compound	space group	theory	result
NiAs-type IrSn	P6$_{3}$/mmc, No. 194	PET-OMat-S (machine-learned potential)	cell volume V 79.64 Å³; number of formula units Z 2
Ta8CuAuAl2	P422	PET-MAD-S 1.6 (machine-learned potential)	unit cell volume 203.8 Å³; number of formula units Z 1